First-principles data

K2MnF5 [C2/m] by PBE+U (remark: other calculations of this phase find no net moment) → total magnetic moment per formula unit 4.0 μB
MnVRh2 [P4/mmm] by DFT-PBEsol (remark: not the ground state) → total magnetic moment 3.08 μB/formula unit
Heusler Mn2VGa [Fm-3m] by DFT-PBE → net magnetic moment 1.97 μB/formula unit
P2Te2O9 [Cc] by r2SCAN+rVV10 → net moment per formula unit 0.00 μB
LaAl5 [Cmcm] by DFT-r2SCAN → total moment μ_tot 0.00 μB per formula unit
Mn2CoPd [P-6m2] by DFT-PBE (remark: not the ground state) → total magnetic moment 9.24 μB per formula unit
CoNiSi2 [Pmm2] by WC → magnetic moment 0.28 μB per formula unit
Co3AuNi4 [Cm] by DFT-HSE06 (remark: another spin order may be lower) → total spin moment per formula unit 9.34 μB
Tl2W2O7 [P-1] by r2SCAN+U+rVV10 → total spin moment 0.00 μB per formula unit
FeNi4Al [P4/mmm] by DFT-r2SCAN → total moment μ_tot 4.48 μB per formula unit
CoFe [Pm-3m] by LAK → net moment per formula unit 4.85 μB
Mn2FeHf3Sb6 [P-31m] by PBEsol+SOC (remark: another spin order may be lower) → magnetic moment 10.34 μB/formula unit